orthorhombic Nb₃Se₂Te₆W (Imm2) / r2SCAN+rVV10 / tellurium 5p occupation number per atom 4.1 / mean energy of the filled tellurium 5p states measured from the Fermi level -2.76 eV / selenium 4p occupation number per atom 4.3 / mean energy of the filled selenium 4p states measured from the Fermi level -3.48 eV
KAg3HfS4 (P-43m) / r2SCAN+rVV10 / potassium 3p occupation number per atom 6.0 / centre of gravity of the occupied K 3p states with respect to the top of the valence band -13.37 eV / silver 4d occupation number per atom 9.8 / centre of gravity of the occupied Ag 4d states with respect to the top of the valence band -3.28 eV / hafnium 5d occupation number per atom 3.0 / sulfur 3p occupation number per atom 4.8
triclinic C₁₂H₁₄BrCuN₂ (P-1) / r2SCAN+rVV10 / nitrogen 2p occupation number per atom 3.2 / centre of gravity of the occupied N 2p states with respect to the top of the valence band -5.69 eV / hydrogen 1s occupation number per atom 0.6 / centre of gravity of the occupied H 1s states with respect to the top of the valence band -6.63 eV / copper 3d occupation number per atom 9.7 / centre of gravity of the occupied Cu 3d states with respect to the top of the valence band -0.96 eV
monoclinic Ca₂K₃O₆Pu (C2/m) / r2SCAN+U / potassium 3p occupation number per atom 6.0 / centre of gravity of the occupied K 3p states with respect to the top of the valence band -12.83 eV / plutonium 6d occupation number per atom 1.6 / centre of gravity of the occupied Pu 6d states with respect to the top of the valence band -2.72 eV / plutonium 5f occupation number per atom 4.6 / centre of gravity of the occupied Pu 5f states with respect to the top of the valence band -1.45 eV
PrTi2Al20 (Fd-3m) / r²SCAN / praseodymium 5d occupation number per atom 2.7 / mean energy of the filled praseodymium 5d states measured from the Fermi level -3.12 eV / titanium 3d occupation number per atom 3.4 / mean energy of the filled titanium 3d states measured from the Fermi level -2.05 eV / aluminum 3p occupation number per atom 2.1 / mean energy of the filled aluminum 3p states measured from the Fermi level -4.05 eV
hexagonal Al₃RuSc₃Si₂ (P-62m) / r²SCAN / silicon 3p occupation number per atom 3.2 / mean energy of the filled silicon 3p states measured from the Fermi level -3.10 eV
tetragonal RuZr₃ (P4/mmm) / r²SCAN / zirconium 4d occupation number per atom 3.1 / mean energy of the filled zirconium 4d states measured from the Fermi level -1.64 eV / ruthenium 4d occupation number per atom 7.4 / mean energy of the filled ruthenium 4d states measured from the Fermi level -2.60 eV
tetragonal Pd₂RhY₃ (P4/mmm) / r²SCAN / yttrium 4d occupation number per atom 2.0 / mean energy of the filled yttrium 4d states measured from the Fermi level -2.52 eV / rhodium 4d occupation number per atom 8.4 / mean energy of the filled rhodium 4d states measured from the Fermi level -2.46 eV / palladium 4d occupation number per atom 9.3 / mean energy of the filled palladium 4d states measured from the Fermi level -3.49 eV
monoclinic MnNa₃Se₆V₂ (C2/m) / r²SCAN / manganese 3d occupation number per atom 5.3 / mean energy of the filled manganese 3d states measured from the Fermi level -3.62 eV / vanadium 3d occupation number per atom 3.7 / mean energy of the filled vanadium 3d states measured from the Fermi level -1.68 eV / selenium 4p occupation number per atom 4.9 / mean energy of the filled selenium 4p states measured from the Fermi level -2.97 eV
tetragonal Mg₄NiRh (P4/mmm) / r²SCAN / nickel 3d occupation number per atom 9.1 / mean energy of the filled nickel 3d states measured from the Fermi level -1.75 eV / rhodium 4d occupation number per atom 9.0 / mean energy of the filled rhodium 4d states measured from the Fermi level -2.09 eV
trigonal Cl₆CsYZn (P312) / r2SCAN+rVV10 / cesium 5p occupation number per atom 6.0 / centre of gravity of the occupied Cs 5p states with respect to the top of the valence band -5.72 eV / yttrium 4d occupation number per atom 1.6 / zinc 3d occupation number per atom 10 / centre of gravity of the occupied Zn 3d states with respect to the top of the valence band -4.55 eV / chlorine 3p occupation number per atom 5.6
Hf3Pd5 (P4/mmm) / r²SCAN / hafnium 5d occupation number per atom 2.8 / mean energy of the filled hafnium 5d states measured from the Fermi level -2.77 eV / palladium 4d occupation number per atom 9.2 / mean energy of the filled palladium 4d states measured from the Fermi level -3.53 eV
rhombohedral Cr₃NiO₆ (R3) / r2SCAN+U / nickel 3d occupation number per atom 8.2 / centre of gravity of the occupied Ni 3d states with respect to the top of the valence band -3.13 eV / chromium 3d occupation number per atom 4.0 / centre of gravity of the occupied Cr 3d states with respect to the top of the valence band -2.65 eV / oxygen 2p occupation number per atom 5.0 / centre of gravity of the occupied O 2p states with respect to the top of the valence band -3.78 eV
triclinic C₁₂H₁₀Ho₂O₁₆ (P-1) / r2SCAN+rVV10 / oxygen 2p occupation number per atom 4.8 / centre of gravity of the occupied O 2p states with respect to the top of the valence band -3.35 eV
La3Ta2As2N4 (I4/mmm) / r²SCAN / arsenic 4s occupation number per atom 1.5 / mean energy of the filled arsenic 4s states measured from the Fermi level -10.60 eV / arsenic 4p occupation number per atom 3.6 / mean energy of the filled arsenic 4p states measured from the Fermi level -2.47 eV / nitrogen 2p occupation number per atom 4.1 / mean energy of the filled nitrogen 2p states measured from the Fermi level -3.77 eV
La10MgTi7O30 (P3) / r²SCAN / lanthanum 5d occupation number per atom 1.1 / centre of gravity of the occupied La 5d states with respect to the top of the valence band -2.70 eV / lanthanum 4f occupation number per atom 0.2 / centre of gravity of the occupied La 4f states with respect to the top of the valence band -1.76 eV / titanium 3d occupation number per atom 1.9 / centre of gravity of the occupied Ti 3d states with respect to the top of the valence band -3.16 eV
cubic Ga₁₆Ru₇Zr₆ (Fm-3m) / r²SCAN / zirconium 4d occupation number per atom 3.1 / mean energy of the filled zirconium 4d states measured from the Fermi level -2.35 eV / ruthenium 4d occupation number per atom 7.5 / mean energy of the filled ruthenium 4d states measured from the Fermi level -2.43 eV / gallium 4s occupation number per atom 1.0 / mean energy of the filled gallium 4s states measured from the Fermi level -7.27 eV
tetragonal AuBa₂NRu (P4/mmm) / r2SCAN+rVV10 / barium 5p occupation number per atom 6.0 / mean energy of the filled barium 5p states measured from the Fermi level -13.49 eV / ruthenium 4d occupation number per atom 7.2 / mean energy of the filled ruthenium 4d states measured from the Fermi level -1.74 eV / gold 5d occupation number per atom 9.8 / mean energy of the filled gold 5d states measured from the Fermi level -4.38 eV